Computed values

| Compound | Space group | System | Method | Average surface stress (fxx + fyy)/2 (positive in tension) [N/m] |
|---|---|---|---|---|
| SrGa2Sb2 (0001) surface | R-3m | Ga termination above Sb | r2SCAN+rVV10 | -0.2 |
| Rb2Li2GeO4 (010) surface | P-1 | Li termination above Rb, O and O | r²SCAN | 0.1 |
| La2NiSb (100) surface | Pnma | Sb termination above La and Ni | r2SCAN+rVV10 | 0.6 |
| Cd3O2S (010) surface | Cc | CdO termination above S | r²SCAN | 0.0 |
| LiYCu2P2 (0001) surface | P-3m1 | a half-occupied layer of Li termination above Cu | r²SCAN | 0.6 |
| Ba3Pt4In4 (100) surface | Immm | Ba3Pt4In4 termination above Ba3Pt4In4 | r²SCAN | 0.8 |
| SrMg3Si3 | Cmcm | (041) surface, ending in Sr over Mg | r²SCAN | 0.5 |
| ZnHfN2 (100) surface | I41/amd | ZnHfN2 termination above ZnHfN2 | r²SCAN | 2.1 |